Computed values

Q: What does vdW-DF-cx give for ScPt5 (space group P6/mmm)?
A: The conventional cell volume (6 atoms) is 104.8 Å³.

Task: estimate the r²SCAN result for monoclinic Na₉CeSi₄S₁₂ (space group C2).
Answer: conventional cell volume 1136 Å³ and number of formula units Z 2

Task: estimate the PET-MAD-S 1.6 (machine-learned potential) result for hexagonal SrZrZn₆Ge₃ (space group P6̄).
Answer: conventional cell volume 197.1 Å³ and number of atoms in the cell 11

Task: estimate the GGA-PBEsol result for orthorhombic Ru₃Rh₃Al₂ (space group Pmmm).
Answer: conventional cell volume (Z = 1) 108.3 Å³

Task: estimate the RPBE result for orthorhombic CsGeB₃O₇ (space group Pna2₁).
Answer: conventional cell volume 758.4 Å³ and number of atoms in the cell 48

Task: estimate the r2SCAN+rVV10 result for orthorhombic BeAl₂Sn₂N₄ (space group Pmc2₁).
Answer: conventional cell volume 902.2 Å³ and number of formula units Z 8

Q: What does GGA-PBEsol give for monoclinic WMo₇ (space group P2/m)?
A: The conventional cell volume (8 atoms) is 123.3 Å³ and the volume per atom is 15.41 Å³.

Task: estimate the MACE-MPA-0 (machine-learned potential) result for Ca2Sc2O5 (space group C2/m).
Answer: conventional cell volume (Z = 2) 238.8 Å³

Task: estimate the r²SCAN result for monoclinic Nb₃VS₁₀ (space group Pm).
Answer: conventional cell volume (14 atoms) 397.1 Å³

Task: estimate the r²SCAN result for tetragonal SrAu₅Zn (space group I4̄m2).
Answer: conventional cell volume (Z = 2) 275.6 Å³

Task: estimate the MACE-MPA-0 (machine-learned potential) result for orthorhombic TaVWC₃ (space group Imm2).
Answer: conventional cell volume 123.3 Å³ and number of atoms in the cell 12

Task: estimate the PBE+U result for Ba3NiP2O9 (space group P63/mmc).
Answer: conventional cell volume (Z = 2) 368.1 Å³ and volume per atom 12.27 Å³